MACE-MPA-0 (machine-learned potential) gives LaAlO3 (I4/mcm) a unit cell volume of 223.2 Å³ and a number of atoms in the cell of 20.